When Ti<sub>3</sub>Se<sub>4</sub> [C2/m] is calculated with r2SCAN (remark: the magnetic order is undecided), the net moment is 0.00 μB/formula unit.